{"compound": "Ba₄InO", "space_group": "No. 63", "method": "DFT (r2SCAN)", "quasi-static Q_LSPR (−ε1/ε2) at 1550 nm": 0.00, "optical reflectivity at a wavelength of 1550 nm [%]": 53, "polarised reflectance contrast ΔR at 1550 nm [points]": 2}